With r²SCAN+rVV10, we obtain for AgGaS2(101) [I-42d]/TeO2(110) [P41212] a work of separation of 0.56 J/m², a shortest distance across of 1.89 Å and an interface dipole of 0.91 eV.